Simulation summary

Ca2FeReO6 (P21/c) | r2SCAN+U | magnetic moment 3.0 μB per formula unit
BaCo$_{2}$Mn$_{2}$O$_{8}$ (C2/m, #12) | PBE+U | magnetic moment 0.00 μB per formula unit
Mo$_{3}$Fe$_{2}$SiC (Fd$\bar{3}$m, #227) | r2SCAN meta-GGA | magnetic moment 0.00 μB per formula unit
FeMnPtPd$_{2}$Ni$_{3}$ (Pm, #6) | HISS (remark: doubtful: the cell isn't fully relaxed; another spin order may be lower) | magnetic moment 11.47 μB per formula unit
ThSnF$_{6}$ (P3, #143) | r2SCAN meta-GGA | magnetic moment 0.00 μB per formula unit
Ni$_{19}$FeO$_{20}$ (C2/c, #15) | r2SCAN+U | magnetic moment 2.0 μB per formula unit
Cu$_{2}$BeGeSe$_{4}$ (I$\bar{4}$2m, #121) | HSE06 hybrid DFT | magnetic moment 0.00 μB per formula unit
VCrH$_{4}$ (I4$_{1}$/amd, #141) | r2SCAN meta-GGA | magnetic moment 0.00 μB per formula unit
cubic perovskite BaRuO$_{3}$ (Pm$\bar{3}$m, #221) | GGA-PBE | magnetic moment 1.69 μB per formula unit
CuTiF6 (P-1) | r2SCAN+U+rVV10 | magnetic moment 0.00 μB per formula unit
LuMn2Si2 (I4/mmm) | GGA-PBEsol (remark: other calculations of this phase find no net moment) | magnetic moment 3.33 μB per formula unit
Hf$_{4}$NbN$_{5}$ (I4/m, #87) | r2SCAN meta-GGA | magnetic moment 0.00 μB per formula unit
Dy$_{2}$Cr$_{2}$Fe$_{12}$Al$_{3}$ (R$\bar{3}$m, #166) | r2SCAN meta-GGA (remark: 4f moments left out) | magnetic moment 26.56 μB per formula unit
calcite LuBO3 (R-3c) | r2SCAN meta-GGA | magnetic moment 0.00 μB per formula unit
Mg$_{3}$Ir$_{4}$Ge (Im$\bar{3}$m, #229) | r2SCAN meta-GGA | magnetic moment 0.00 μB per formula unit
SiO2 (P21/c) | GGA-PBE | magnetic moment 0.00 μB per formula unit